Simulation summary

Formula & Symmetry & Method & Remark & net moment m per formula unit [μB] \\
\hline
Nb3Sb3O13 & Cm & HSE & - & 0.00 \\
ScCoRhIn & F-43m & r²SCAN & - & 0.00 \\
B-type Lu2O3 & - & GGA-PBE & - & 0.00 \\
CaMg12 & I4/mmm, tetragonal & r²SCAN & - & 0.00 \\
VHfTaO6 & P42nm & LAK & other calculations of this phase find no net moment & 2.00 \\
P4Si2V & R3m, rhombohedral & r²SCAN & the magnetic order is undecided & 1.00 \\
Li2Mn3NbO8 & C2/m, monoclinic & PBE+U & - & 4.00 \\
Ca2CdSb2 & Pnma, orthorhombic & GGA-PBE & - & 0.00 \\